Computed values

| Crystal | Symmetry | Method | Electric field gradient (EFG) V_zz at tellurium nuclei [×10²¹ V/m²] | Quadrupole asymmetry parameter for tellurium | Electric field gradient (EFG) V_zz at oxygen nuclei [×10²¹ V/m²] | Quadrupole asymmetry parameter for oxygen | O quadrupolar coupling magnitude [MHz] | Maximum oxygen nuclear quadrupole resonance (NQR) frequency [MHz] |
|---|---|---|---|---|---|---|---|---|
| AcAlTeO6 | P-31c | r²SCAN | 1.41 | 0.00 | 9.89 | 0.27 | 6.12 | 1.81 |